Calculated properties

* zinc pyroarsenate (Zn$_{2}$As$_{2}$O$_{7}$) (space group #12): HSE06 unit-cell volume 263.8 Å³, number of atoms in the cell 22
* KSb$_{5}$S$_{8}$ (space group #7): SCAN unit-cell volume 1486 Å³, number of atoms in the cell 56, volume per atom 26.53 Å³
* TiNbS$_{2}$ (space group #44): PBEsol unit-cell volume (Z = 2) 118.1 Å³
* germania (GeO$_{2}$) (space group #46): revPBE+D3(BJ) cell volume (Z = 8) 451.8 Å³
* ZnGeAsP (space group #9): r2SCAN conventional cell volume 338.6 Å³, number of formula units Z 4
* Hf$_{5}$MoFe$_{4}$ (space group #123): PBEsol unit cell volume 154.8 Å³, number of formula units Z 1
* SrAu$_{3}$Zn$_{2}$ (space group #191): r2SCAN unit cell volume (Z = 1) 120.6 Å³
* PdNiSn$_{2}$ (space group #99): vdW-DF2 cell volume (Z = 1) 85.14 Å³, volume per atom 21.29 Å³
* Li$_{9}$Zn$_{2}$ (space group #12): PBEsol unit cell volume 371.8 Å³, number of atoms in the cell 22
* Sc$_{2}$Rh$_{4}$GaGe (space group #123): r2SCAN cell volume 118.5 Å³, number of formula units Z 1
* LuZrCN (space group R3m): r2SCAN unit cell volume (hexagonal axes) 158.4 Å³, number of atoms in the cell 12, volume per atom 13.20 Å³
* Li5Fe5Cr2O12 (space group C2): r2SCAN cell volume 426.2 Å³, number of atoms in the cell 48
* Ti$_{3}$SiC (space group #221): r2SCAN unit cell volume 69.60 Å³, number of atoms in the cell 5
* half-Heusler MgCuSb: r2SCAN unit cell volume 236.2 Å³, number of formula units Z 4
* La4PtZn2Pd (space group Pmm2): HSE06 volume of the unit cell 215.9 Å³, number of atoms in the cell 8
* SrPbO3 (space group Pm-3m): HSE06 volume of the unit cell (Z = 1) 74.80 Å³
* NaLi$_{2}$SeCl (space group #107): PBEsol cell volume (10 atoms) 221.9 Å³
* CsB3S5 (space group P1): PBEsol unit-cell volume (9 atoms) 207.0 Å³, volume per atom 23.00 Å³
* Sc$_{3}$AlN$_{4}$ (space group #139): r2SCAN cell volume V 172.4 Å³, number of formula units Z 2
* calcium metaborate (CaB$_{2}$O$_{4}$) (space group #14): r2SCAN conventional cell volume 501.8 Å³, number of formula units Z 8
* Cs$_{2}$HgPdCl$_{6}$ (space group #139): HSE06 volume of the unit cell (Z = 2) 637.8 Å³
* SmLuO$_{3}$ (space group #62): PBE unit cell volume (Z = 4) 285.0 Å³
* scheelite-type SrMoO4 (space group I41/a): r²SCAN+U cell volume 350.9 Å³, number of formula units Z 4
* Fe$_{4}$CoGa (space group #123): HSE06 unit cell volume 76.21 Å³, number of atoms in the cell 6, volume per atom 12.70 Å³
* TiSiO4 (space group C2): PBE+U conventional cell volume 414.5 Å³, number of atoms in the cell 24, volume per atom 17.27 Å³
* potassium pentaselenide (K$_{2}$Se$_{5}$) (space group #19): r²SCAN+rVV10 unit cell volume 812.8 Å³, number of atoms in the cell 28, volume per atom 29.03 Å³
* HfZrBiSb (space group #187): r²SCAN+rVV10 volume of the conventional unit cell 201.0 Å³, number of atoms in the cell 8
* HgAl$_{3}$GaSb$_{4}$Te (space group #6): HSE06 volume of the unit cell (20 atoms) 605.8 Å³
* Ni(IO$_{3}$)$_{2}$·2H$_{2}$O (space group #61): r²SCAN+rVV10 unit cell volume 706.2 Å³, number of atoms in the cell 60
* Si$_{4}$GeSn$_{3}$ (space group #146): r2SCAN cell volume (hexagonal axes) 559.7 Å³, number of formula units Z 3
* Li$_{2}$PbSnI$_{6}$ (space group #146): r²SCAN+rVV10 cell volume (hexagonal axes, 30 atoms) 1086 Å³
* ZrMnRh$_{2}$ (space group #123): SevenNet-l3i5 (machine-learned potential) unit-cell volume 63.41 Å³, number of atoms in the cell 4